Computed values

- Tl₂CrV₃O₈ (C2/m, #12): r²SCAN (remark: another spin order may be lower) total spin moment 7.01 μB/formula unit
- Cs₂PbUS₄ (P2/m, #10): r2SCAN+rVV10 total spin moment 0.00 μB per formula unit
- Na3Mn2O5 (P-1): r2SCAN+U total magnetic moment 0.00 μB per formula unit
- Y₁₅Ge₃₂ (P321, #150): r²SCAN total magnetization per formula unit 0.00 Bohr magnetons
- Li₅Mg₂Cd₂ZnTe₅Br₅ (Pmn2₁, #31): r²SCAN magnetic moment 0.00 μB per formula unit
- La₃Ti₂Ge₄N₁₁ (P4, #75): r²SCAN net magnetic moment 0.00 μB per formula unit
- monoclinic disilver carbonate: r²SCAN total magnetic moment 0.00 μB/formula unit
- Be₂BPN₄ (Pc, #7): HSE06 magnetic moment 0.00 μB/formula unit
- Ba₂BiRhO₅ (Cmcm, #63): HSEsol net moment 0.00 μB/formula unit
- CrBiO4 (C2/c): r2SCAN+rVV10 (remark: another spin order may be lower) net moment per formula unit 1.00 μB
- Ta₄BeB₃ (Pmm2, #25): r²SCAN net magnetic moment 0.00 μB/formula unit
- CeOs₄P₁₂ (Im-3, #204): LAK (remark: in its own antiferromagnetic order) net moment 0.00 μB/formula unit
- CsMnZrS₃ (Cmcm, #63): r2SCAN+rVV10 net magnetic moment 4.00 μB/formula unit
- LiNbO3-type lead nickelate: r2SCAN+U total spin moment per formula unit 0.00 μB
- CsCoCl₃ (cesium trichlorocobaltate(II)) (P6₃/mmc, #194): r2SCAN+rVV10 (remark: the magnetic order is undecided) magnetic moment 0.00 μB/formula unit
- Cs2NaYH6 (Fm-3m): r²SCAN total spin moment 0.00 μB/formula unit
- LiMg₇Ti₈O₂₄ (R3, #146): r2SCAN+U (remark: the magnetic order is undecided) net magnetic moment 1.00 μB per formula unit
- RbV(CO₃)₂ (R-3m, #166): r2SCAN+rVV10 net moment 0.00 μB/formula unit
- LaFeTeO₆ (P-31c, #163): r²SCAN net magnetic moment 0.00 μB per formula unit
- TiV₂SnS₈ (P2/m, #10): HSE06+D3(BJ) (remark: another spin order may be lower) net magnetic moment 2.00 μB per formula unit
- PtIn4 (I41/amd): PBE net magnetic moment 0.00 μB per formula unit
- Mg₂NiP₂ (I4/mmm, #139): r2SCAN+rVV10 total spin moment 0.00 μB/formula unit
- MoOSeCl₇ (P-1, #2): r2SCAN+U+rVV10 net magnetic moment 0.00 μB per formula unit
- CeMnFeB₆ (Pbam, #55): r²SCAN magnetic moment 4.42 μB/formula unit
- Co₃Si (Pmmn, #59): PBEsol net moment per formula unit 2.80 μB
- LaHg2 (P6/mmm): r²SCAN total magnetization per formula unit 0.22 Bohr magnetons
- VCo₃Ni₄ (I4/mmm, #139): BEEF-vdW net magnetic moment 4.99 μB/formula unit
- HfMo2Mn (C2): r²SCAN total spin moment per formula unit 0.00 μB
- CrSCl (chromium thiochloride) (I4₁md, #109): r2SCAN+rVV10 total magnetic moment per formula unit 3.0 μB
- RuFe₂ZnC (P4/mmm, #123): PBEsol (remark: other calculations of this phase find no net moment) magnetic moment per formula unit 3.87 μB
- KMgCl₃ (potassium magnesium trichloride) (P4/mbm, #127): r²SCAN total magnetic moment 0.00 μB per formula unit
- LuBiO₃ (R-3, #148): r²SCAN magnetic moment per formula unit 0.00 μB